First-principles data

## CaCuO₂ (P4/mmm)
PBE+D3(BJ) results
unit-cell volume: 46.51 Å³
number of atoms in the cell: 4
volume per atom: 11.63 Å³

## TeSe₃O₈ (Ama2)
HSE06+D3(BJ) results
unit cell volume (48 atoms): 704.6 Å³

## MoMnFeAl (F-43m)
hybrid DFT (HSE06) results
unit cell volume: 193.7 Å³
number of atoms in the cell: 16

## LiZrCu₂Au₂ (Imm2)
MACE-MPA-0 (machine-learned potential) results
unit-cell volume: 198.6 Å³
number of formula units Z: 2

## Mo₄BP₃ (Cmcm)
DFT (r2SCAN) results
volume of the conventional unit cell (Z = 4): 428.2 Å³

## SrCu2Ga2 (P4/nmm)
DFT (r2SCAN) results
unit cell volume (10 atoms): 187.7 Å³

## PbZn₃S₂Se₂ (Pm)
PET-MAD-S 1.6 (machine-learned potential) results
unit cell volume (Z = 1): 193.2 Å³
volume per atom: 24.15 Å³

## Sr₃GaN₃ (P6₃/m)
DFT (r2SCAN) results
cell volume V: 268.4 Å³
number of atoms in the cell: 14

## Ba₃Li₃CdAu₄ (Cm)
DFT (PBEsol) results
remark: doubtful
volume of the conventional unit cell: 557.0 Å³
number of formula units Z: 2

## Li₂MgCoF₆ (R3)
MACE-MPA-0 (machine-learned potential) results
unit cell volume (hexagonal axes, Z = 3): 322.7 Å³

## IrPS (P2₁3)
SevenNet-0 (machine-learned potential) results
unit cell volume (Z = 4): 184.7 Å³

## SnGe₇Te₈ (R3m)
r²SCAN+rVV10 results
volume of the conventional unit cell (hexagonal axes): 1339 Å³
number of atoms in the cell: 48

## Na₂MgTiTe₄ (P2/m)
DFT (r2SCAN) results
unit cell volume (8 atoms): 222.8 Å³

## YPt₂Sn (Fm-3m)
r²SCAN+SOC results
cell volume V: 310.8 Å³
number of formula units Z: 4

## CaIrAs (Cmcm)
DFT (r2SCAN) results
unit cell volume (12 atoms): 227.6 Å³

## La₃InS (Pm-3m)
SCAN results
unit cell volume (Z = 1): 165.6 Å³
volume per atom: 33.13 Å³

## Ac₃I₂O₁₀ (I4/mmm)
DFT (r2SCAN) results
conventional cell volume: 458.1 Å³
number of atoms in the cell: 30

## In₂PbI₆ (R3)
PET-MAD-S 1.6 (machine-learned potential) results
unit-cell volume (hexagonal axes, 27 atoms): 1149 Å³

## MoOF2 (P2/m)
r²SCAN+U results
unit cell volume (Z = 2): 125.8 Å³
volume per atom: 15.73 Å³

## La₃Ni₂In₃ (C2/m)
DFT (r2SCAN) results
unit cell volume (16 atoms): 399.8 Å³
volume per atom: 24.99 Å³

## NaLi2Sc3N3Cl3 (Cm)
DFT (PBEsol) results
unit cell volume (24 atoms): 352.0 Å³
volume per atom: 14.67 Å³

## Sr2PbSnO (P4/mmm)
r²SCAN50+SOC results
unit-cell volume: 127.9 Å³
number of formula units Z: 1
volume per atom: 25.58 Å³

## K4LiCuAsP (Cm)
PET-OMAD-S (machine-learned potential) results
cell volume: 436.4 Å³
number of formula units Z: 2

## RbO₃Br (R3m)
BLYP results
remark: doubtful: it relaxed to a cell whose proportions differ from the given one's by over 8%
volume of the conventional unit cell (hexagonal axes): 309.2 Å³
number of formula units Z: 3
volume per atom: 20.61 Å³

## ZrFeNi6 (P4/mmm)
HISS results
remark: doubtful
volume of the conventional unit cell (Z = 1): 98.56 Å³

## MgSnSe (R-3m)
r²SCAN+rVV10 results
volume of the unit cell (hexagonal axes): 535.1 Å³
number of atoms in the cell: 18

## BaTiS₃ (Cmc2₁)
DFT (r2SCAN) results
unit cell volume (Z = 4): 467.4 Å³

## NiFe2SiO6 (P21/c)
hybrid DFT (HSE06) results
cell volume (40 atoms): 441.6 Å³

## CO₂ (Pbcn)
HSE06+D3 results
remark: doubtful: two programs disagree under rVV10
volume of the unit cell (Z = 4): 185.7 Å³

## YAlSi2 (P-3m1)
SG4 results
unit cell volume (Z = 2): 152.5 Å³

## Na₂PtI₂Br₄ (P-1)
rVV10 results
cell volume (9 atoms): 273.4 Å³
volume per atom: 30.38 Å³

## Ga₃AlP₃Sb (Pmm2)
DFT (r2SCAN) results
unit cell volume: 178.0 Å³
number of atoms in the cell: 8